First-principles data

At the rVV10 level, InGaAsSb in Cm, No. 8 shows a unit cell volume of 485.0 Å³ and a number of atoms in the cell of 16.
According to r2SCAN, LuScCu2O2Se2 in P4mm, No. 99 has a unit cell volume of 122.7 Å³ and a number of atoms in the cell of 8.
According to r2SCAN, SrPtGa6 in P4/mmm, No. 123 has a unit-cell volume (8 atoms) of 155.3 Å³.
At the r2SCAN level, Ni4TiGeO8 in F-43m, No. 216 shows a cell volume V of 566.2 Å³ and a number of formula units Z of 4.
According to PBEsol, Pb4S3 in R-3m has a unit cell volume (hexagonal axes) of 551.7 Å³ and a number of formula units Z of 3.
At the r2SCAN level, Ti2TaIr in P42/mmc, No. 131 shows a unit-cell volume (8 atoms) of 128.6 Å³.
At the rev-vdW-DF2 level, TaWMo2S8 in Cm shows a volume of the unit cell of 436.3 Å³, a number of atoms in the cell of 24 and a volume per atom of 18.18 Å³.
At the PBEsol level, MnGa4 in Im-3m (remark: not the ground state) shows a unit cell volume (10 atoms) of 167.8 Å³ and a volume per atom of 16.78 Å³.
At the HSE06 level, Mg3CdS4 in P-4m2, No. 115 shows a cell volume of 186.9 Å³ and a number of atoms in the cell of 8.
At the PBEsol level, MgCd2Zn2O5 in Imm2, No. 44 shows a conventional cell volume of 267.5 Å³, a number of formula units Z of 2 and a volume per atom of 13.37 Å³.
According to PBE, Ta2NbN3 in P-62m, No. 189 has a conventional cell volume of 68.39 Å³, a number of atoms in the cell of 6 and a volume per atom of 11.40 Å³.
According to PBEsol, Sc3MoCo4 in P4/mmm, No. 123 has a unit cell volume of 113.8 Å³ and a number of formula units Z of 1.